[r2SCAN] Tl₂CdZnF₆ (space group No. 123), +1.2% (001) biaxial strain: strain energy per atom = 1.868 meV per atom, direction-averaged in-plane stress σip (positive for tension) = 1.558 GPa
[SOGGA11] zinc-blende MgSe (space group No. 216), +1.6% (001) biaxial strain, out-of-plane dimension fixed (remark: doubtful: the cells may be in different spin or electronic states, so their differences needn't come from the stated change): strain energy per atom = -6.711 meV per atom, direction-averaged in-plane stress σip (positive for tension) = 0.514 GPa
[CHGNet 0.3.0 (machine-learned potential)] Sn₅GeSi₃C₃ (space group No. 8), +2% (010) biaxial strain: strain energy per atom = 4.812 meV per atom, direction-averaged in-plane stress σip (positive for tension) = 1.910 GPa
[PET-OMat-S (machine-learned potential)] HgCr2O4 (space group I41/amd), -1% biaxial strain in the (100) plane (remark: doubtful): strain energy per atom = 1.738 meV per atom, direction-averaged in-plane stress σip (positive for tension) = -2.106 GPa
[PBEsol+D3] Cs₂SrCdCl₆ (space group No. 225), -0.8% (110) biaxial strain: strain energy per atom = 0.679 meV per atom, direction-averaged in-plane stress σip (positive for tension) = -0.456 GPa
[PBEsol] CuInSiS₄ (space group No. 82), -1% (001) biaxial strain: strain energy per atom = 0.583 meV per atom, direction-averaged in-plane stress σip (positive for tension) = -0.445 GPa
[r2SCAN] ZnO₂ (space group No. 205), +3% (001) biaxial strain, out-of-plane dimension fixed: strain energy per atom = 18.12 meV per atom, direction-averaged in-plane stress σip (positive for tension) = 9.179 GPa
[PET-OMat-S (machine-learned potential)] C49 ZrSi₂, -2% (001) biaxial strain: strain energy per atom = 8.410 meV per atom, direction-averaged in-plane stress σip (positive for tension) = -4.168 GPa